* Pm-3m CoAl(110) on F-43m ZnS(100), fit 2: r²SCAN+rVV10 minimum interfacial distance 2.10 angstrom, interface dipole Δ -1.66 eV
* R32 Ni3Se2(10-11) on P63/mmc WSe2(0001): r²SCAN+rVV10 minimum interfacial distance 3.19 angstrom, interface dipole Δ 0.0748 eV